Calculated properties

With r²SCAN, we obtain for Au<sub>2</sub>Pd [Immm] a cell volume V (Z = 2) of 99.54 Å³.